r2SCAN meta-GGA run on CeRu4Sn6 in I-42m finished: elastic constant C11 = 225 GPa, elastic constant C12 = 68.0 GPa, elastic constant C13 = 79.5 GPa, elastic constant C33 = 236 GPa, elastic constant C44 = 67.0 GPa, elastic constant C66 = 52.4 GPa
r2SCAN meta-GGA run on CuCoMnO4 in C2221 finished: asymptotic Curie temperature = -281 K
r2SCAN+rVV10 run on Ca2AgZn in P4/mmm finished: V/N = 24.3 Å^3/atom
r2SCAN meta-GGA run on benitoite (BaTiSi3O9) finished: centre wavenumber of the strongest Raman band = 944 cm-1, Raman peak area percent (strongest line) = 15, scattering efficiency of the strongest Raman-active phonon = 42 ×10⁻⁹ per cm per sr, total Raman scattering efficiency S = 280 ×10⁻⁹ per cm per sr, ⟨ε∞⟩ = 3.13
r2SCAN+rVV10 run on Ba2MgUTe5 in Cmc21 finished: energy above the convex hull = 12 meV/atom, cohesive energy = 4.26 eV atom⁻¹, density ρ = 6.00 g cm⁻³, DFT+SOC formation energy = -1.504 eV atom⁻¹
r2SCAN, of the electrons alone, at long wavelengths run on Pb7Sb2F20 in C2/m finished: optical birefringence = 0.036, refraction index = 1.769
r2SCAN+rVV10 run on BaHf3Sb4 in Fmmm finished: enthalpy of formation = -0.77 eV atom⁻¹
r2SCAN meta-GGA run on Ba3Sc2O5S in P4/mmm finished: V/N = 17.9 Å^3/atom
r2SCAN meta-GGA run on amorphous Fe74Co7Nb6B13 alloy (at.%) (remark: a learned potential made the glass) finished: harmonic specific heat at 500 K = 0.453 J g⁻¹ K⁻¹, harmonic specific heat at 600 K = 0.460 J g⁻¹ K⁻¹
dielectric-dependent PBE0 run on a-Be0.7Hf0.3O1.3 deposited on InGaAs2 (remark: a learned potential made the glass; this method failed its lab check) finished: calculated Eg (insulator) = 7.111 eV
DFT (PBEsol) run on CdZn2STe2 in Imm2 finished: minimum optical phonon frequency ω_min at the Γ point (imaginary modes negative) = 42.48 cm-1
r2SCAN+rVV10 run on TlBr2F in C2/m finished: number of electrons in occupied 2p states per F atom = 5.6, band center ε_2p − E_VBM of occupied F states = -2.68 eV